Computed values

MgHgZn2Se4 (R3m) was studied in r²SCAN0+SOC, where its calculated VBM–CBM gap equals 2.08 eV.
Within WC, a (101)-oriented surface of AuCuIn4 (P4/mmm) (14.8 Å thick film) is found to have a calculated VBM–CBM gap of 0.00 eV.
rhombohedral Ca3SiO5 (R3m) (-0.5% [0001] uniaxial strain) was studied in M06-2X, where its calculated VBM–CBM gap equals 7.06 eV.
Within r²SCAN, ZrMoW2N2 (Amm2) is found to have a calculated VBM–CBM gap of 0.00 eV.
Within r²SCAN, ScHfAs2 (R-3m) is found to have a calculated VBM–CBM gap of 0.00 eV.
Within GW (G0W0 from HSE06), BAl3P4 (Amm2) is found to have a calculated VBM–CBM gap of 1.92 eV.
CeTaO4 (I41/a) was studied in HSE06, where its calculated VBM–CBM gap equals 3.80 eV.
Within HSE06, Nd2ONCl (P3m1) (remark: 4f levels left out) is found to have a calculated VBM–CBM gap of 3.49 eV.
Within HSE06, EuNpO4 (R-3m) is found to have a calculated VBM–CBM gap of 2.23 eV.
Within HSE06, ordered CuTe0.5S1.5 (Cc) is found to have a calculated VBM–CBM gap of 1.55 eV.
orthorhombic perovskite SrMoO3 (Imma) was studied in WC, where its calculated VBM–CBM gap equals 0.00 eV.
Within HSE06, ZrVBi (I4/mmm) (fixed ZrVSb cell) is found to have a calculated VBM–CBM gap of 0.00 eV.
Within SCAN+rVV10, HfZrRu2As2 (P-4m2) is found to have a calculated VBM–CBM gap of 0.00 eV.
Within HSE06, Ag2GeSiTe4 (Fmm2) is found to have a calculated VBM–CBM gap of 0.51 eV.
Within TASK, MgMoN2 (P63/mmc) is found to have a calculated VBM–CBM gap of 0.89 eV.
Within HSE06, SrMg2Ir4Si4 (I-42m) (at 5 gigapascals) is found to have a calculated VBM–CBM gap of 0.00 eV.